DFT results

Q: What does r2SCAN meta-GGA give for LaCu2 (space group P6/mmm)?
A: The magnitude of the Cu quadrupole coupling constant is 31.8 MHz and the highest nuclear quadrupole resonance frequency of copper is 15.9 MHz.

Q: What does r2SCAN meta-GGA give for delafossite CuO2Rh?
A: The Fröhlich polaron constant α of conduction electrons is 0.148, the Eb (electron polaron) is 11 meV, the electron polaron mass is 0.60 m_0, the Fröhlich coupling constant α for holes is 0.295, the hole-polaron binding energy Eb is 23 meV and the polaron-renormalised hole mass is 2.3 m_0.

Q: What does r2SCAN meta-GGA give for B2Ba2CaO6 (space group C2/m)?
A: The ρ is 4.72 g cm⁻³ and the atomization energy per atom is 6.34 eV/atom.

Q: What does r2SCAN meta-GGA give for a (01-15)-oriented alpha-gallia surface?
A: The surface energy is 1.6 J m-2.

Task: estimate the r2SCAN meta-GGA result for NaYSiO4 (sodium yttrium orthosilicate) (space group Pnma).
Answer: specific heat cv at 298 K 0.616 J/g·K

Q: What does r2SCAN meta-GGA give for Ba2CeO6Pb (space group P2_1/c)?
A: The distance to the convex hull is 0.0 meV per atom, the atomization energy per atom is 5.49 eV/atom, the ρ is 7.25 g cm⁻³ and the formation energy with SOC is -2.674 eV/atom.

Task: estimate the PET-MAD-S 1.6 (machine-learned potential) result for CSn2 (space group Fm-3m).
Answer: atomic volume 20 Å³/atom

Q: What does r2SCAN meta-GGA give for FK2S2V (space group P-3m1)?
A: The bulk modulus is 50 GPa.

Task: estimate the DFT (PBEsol) result for CCo2RuZr (space group P4/mmm).
Answer: atomic volume 12 Å³/atom

Q: What does r2SCAN with HSE06's shift give for non-crystalline Te-Sb-Ge (29 at.% Sb and 22 at.% Ge, balance Te) (remark: a learned potential made the glass; this method failed a lab check: Tauc gap, between like materials)?
A: The computed Eg (Tauc) is 0.380 eV.

Q: What does r2SCAN meta-GGA give for CdHSbSr (space group P3m1)?
A: The atomic volume is 24 Å³/atom.

Task: estimate the r2SCAN meta-GGA result for MoN3Ti2 (space group Immm) (at 3 GPa).
Answer: unit-cell edge length a 2.971 Å, cell parameter along the b axis 4.249 Å, unit-cell parameter c 9.139 Å, ρ 6.728 g cm⁻³, nearest-neighbor distance averaged over all atoms 2.096 Å and shortest N–X distance (X in the first shell) 2.073 Å